Within PBEsol, trigonal GeSi₂ [No. 156] is found to have a unit cell volume of 252.0 Å³ and a number of formula units Z of 4. Within r2SCAN, cubic V₂Al₃Sm₃O₁₂ [No. 230] is found to have a volume of the conventional unit cell (160 atoms) of 1878 Å³ and a volume per atom of 11.74 Å³. Within PBE, zincblende boron phosphide [No. 216] is found to have a cell volume V (Z = 4) of 93.98 Å³. Within PBEsol, cubic AlCuCo [No. 216] is found to have a unit cell volume (12 atoms) of 164.1 Å³.